Computed values

## C16H18O3 (space group P21)
r²SCAN+rVV10 results
electron effective mass: 2.20 electron masses